First-principles data

DFT-r2SCAN run on SrGeTe₂ (R3̄m) finished: volume of the unit cell (hexagonal axes) = 389.1 Å³, number of formula units Z = 3